Calculated properties

- La2Ti2SiO9 in C2/m, point defect Al_{Si}, in the growth that favours it most: r²SCAN with HSE06 band edges E_form at the VBM (q = 0) 2.16 eV, E_form at the VBM (q = -1) 3.10 eV
- SrAuAl4 in Cmcm: DFT-r2SCAN elastic stiffness C44 43.5 GPa, elastic stiffness C55 64.0 GPa, elastic stiffness C66 44.6 GPa
- Ba3Al2MoO9 in P-3m1: DFT-PBEsol minimum optical phonon frequency ω_min at the Γ point (imaginary modes negative) 109.3 1/cm
- Na2SrPaF8 in I-4m2: DFT-r2SCAN opposite-spin valence band edge below the VBM 5.36 eV, opposite-spin conduction band edge above the CBM 0.65 eV